Calculated properties

ordered Hg₀.₂₅Cd₀.₇₅Te (Pmm2, #25)
functional: Stillinger-Weber (force field)
unit-cell volume (8 atoms): 271.3 Å³